ZnRhNi [P-3m1] | DFT-r2SCAN | states at the Fermi level per eV per atom of its element (Ni 3d): 0.56 | states at the Fermi level per eV per atom of its element (Rh 4d): 0.48 | states at the Fermi level per eV per atom of its element (Zn 3d): 0.015
Ba2ZnZrS5 [Cmc21] | r²SCAN+rVV10 | shear modulus: 27.5 GPa | Young's modulus: 70.1 GPa | Poisson ratio: 0.27 | density: 4.41 g/cm³ | hydrostatic bulk modulus: 50.8 GPa | universal anisotropy index: 0.62
RhAsS [Pca21], holes | r²SCAN + spin-orbit coupling (remark: The undoped crystal's own electrons and holes change the coefficient by 10 μV/K or more up to 10¹⁸ per cm³ at 900 K, and the second set's often at heavier doping and lower temperature too. Those values hang on the gap, and on giving electrons and holes the same relaxation time. r2SCAN usually makes a gap too narrow. HSE06 gives these bands a gap of 1.83 eV) | highest power factor over relaxation time (300 K): 25 ×10¹⁰ W/(m K² s) | highest power factor over relaxation time (600 K): 63 ×10¹⁰ W/(m K² s) | highest power factor over relaxation time (900 K): 92 ×10¹⁰ W/(m K² s)
BaSrSe2O6 [R-3], electrons in the conduction band | HSE06 + spin-orbit coupling | Seebeck coefficient at 300 K (doping 1e+18 per cm³): -722 μV/K | Seebeck coefficient at 300 K (doping 1e+19 per cm³): -524 μV/K | Seebeck coefficient at 300 K (doping 1e+20 per cm³): -326 μV/K | Seebeck coefficient at 300 K (doping 1e+21 per cm³): -132 μV/K
Fe2MnSi [Fm-3m] | BEEF-vdW | formation energy: -0.33 eV per atom
VTl5O5 [P1] | r²SCAN+rVV10 | density: 8.71 g/cm³ | energy above competing phases: 18 meV/atom | cohesive energy: 4.21 eV/atom
NpHBr2 [P63/mmc] | r²SCAN+rVV10 | calculated least direct gap: 1.46 eV | calculated band gap with spin-orbit coupling: 1.17 eV
RuFeZr2 [P4/mmm] | DFT-r2SCAN | colour CIELAB (L*): 77 | colour CIELAB (a*): 0.00 | colour CIELAB (b*): -1 | colour CIELAB (C*): 1
FeS6F2(011) [P-1], top layer S, then S and F, from the bulk band edges | r²SCAN+rVV10 | surface ionization energy: 5.00 eV
CrNaSi2O6 [C2/c] | PBE+D3 | isotropic shear modulus: 72.4 GPa | isotropic Young's modulus: 181 GPa | isotropic Poisson's ratio: 0.251 | elastic constant C11: 221 GPa | elastic constant C12: 88.4 GPa | elastic constant C13: 58.0 GPa
Ru5V6Ta [Immm] | DFT-r2SCAN | resistivity times mean free path along worst axis: 11.1 ×10⁻¹⁶ Ω m² | spin polarisation of current: 14 %
Al6IrCo5 [Cmmm] | DFT-r2SCAN | states at Fermi level with spin-orbit coupling: 0.17 per eV per atom | cohesive energy with spin-orbit coupling: 4.87 eV/atom